Calculated properties

According to PBEsol, trigonal Nb2Fe (P-3m1, No. 164) (on the lattice of Nb2Ru) has a lowest optical phonon at the zone centre (negative if imaginary) of 144.1 cm⁻¹.
At the r²SCAN level, YMoN3 (Ama2) (+1.5% biaxial strain in the (010) plane, other dimensions held) shows a lowest optical phonon at the zone centre (negative if imaginary) of 70.12 cm⁻¹, a mean electronic relative permittivity of 7.536 and a long-wavelength refractive index (mean over directions) of 2.745.
At the HSE06 level, trigonal FrRbAg2Te2 (P-3m1, No. 164) (at 1.5 GPa) shows a lowest optical phonon at the zone centre (negative if imaginary) of 38.91 cm⁻¹.
At the PBEsol level, rhombohedral Li4RaSb2 (R-3m, No. 166) (+1% biaxial strain in the (0001) plane, other dimensions held) shows a lowest optical phonon at the zone centre (negative if imaginary) of 58.39 cm⁻¹.
According to r²SCAN, NaPbH (P21/m) has a lowest optical phonon at the zone centre (negative if imaginary) of 62.86 cm⁻¹.
At the PET-OMat-S (machine-learned potential) level, monoclinic Cu3In2AlO6 (C2/m, No. 12) shows a lowest optical phonon at the zone centre (negative if imaginary) of 75.30 cm⁻¹, a mean lattice thermal conductivity at 300 K of 13.22 W/(m K) and a mean lattice thermal conductivity at 300 K with a single isotope of each element of 13.30 W/(m K).
According to HSE06, tetragonal ScIrGa5 (P4/mmm, No. 123) has a lowest optical phonon at the zone centre (negative if imaginary) of 93.96 cm⁻¹.
According to PBEsol, tetragonal IrCoNi4Al6 (I4mm, No. 107) has a lowest optical phonon at the zone centre (negative if imaginary) of 120.0 cm⁻¹.
According to PBEsol, rhombohedral CsRb2BiF6 (R3, No. 146) (+1% biaxial strain in the (0001) plane, other dimensions held) has a lowest optical phonon at the zone centre (negative if imaginary) of 57.86 cm⁻¹, a mean electronic relative permittivity of 2.250, a long-wavelength refractive index (mean over directions) of 1.500 and a birefringence (extraordinary less ordinary index) of -0.016.
At the PET-MAD-S 1.6 (machine-learned potential) level, rhombohedral In5Al2As4P3 (R3m, No. 160) (+4.5% shear strain between [1-100] and [0001]) shows a lowest optical phonon at the zone centre (negative if imaginary) of 28.04 cm⁻¹.
According to HSE06, TaVGa (Imma) (-0.5% biaxial strain in the (100) plane) has a lowest optical phonon at the zone centre (negative if imaginary) of 117.5 cm⁻¹.
According to PET-OMat-S (machine-learned potential), YPd2Ge2 (I4/mmm) (+0.5% uniaxial strain along [100]) has a lowest optical phonon at the zone centre (negative if imaginary) of 78.72 cm⁻¹.
At the PET-MAD-S 1.6 (machine-learned potential) level, tetragonal CuTlTe2 (I-42d, No. 122) (-1.5% biaxial strain in the (001) plane) shows a lowest optical phonon at the zone centre (negative if imaginary) of 41.74 cm⁻¹.
According to HSE06, tetragonal MnAg2 (P4/nmm, No. 129) (on the lattice of TiAg2) (remark: doubtful) has a lowest optical phonon at the zone centre (negative if imaginary) of 54.79 cm⁻¹.
According to r²SCAN, rhombohedral CaPbTe2 (R-3m, No. 166) has a lowest optical phonon at the zone centre (negative if imaginary) of 51.92 cm⁻¹, a mean lattice thermal conductivity at 300 K of 1.469 W/(m K), a lattice thermal conductivity along the c axis at 300 K of 1.520 W/(m K) and a mean lattice thermal conductivity at 300 K with a single isotope of each element of 1.478 W/(m K).
At the PET-OMat-S (machine-learned potential) level, tetragonal Hf2ZrInC (P4/mmm, No. 123) (on the lattice of Hf2TiInC) shows a lowest optical phonon at the zone centre (negative if imaginary) of 128.8 cm⁻¹.